First-principles data

## Y₂In [P6₃/mmc], (213̄0) slab
DFT-PBEsol results
specific surface energy: 1.12 J/m^2